Computed values

## Hf2VGe2 [P4/mbm]
GGA-PBEsol results
volume of the unit cell: 168.4 Å³
number of formula units Z: 2

## Sc2TeSe3 [Cm]
r²SCAN results
volume of the unit cell: 278.3 Å³
number of atoms in the cell: 12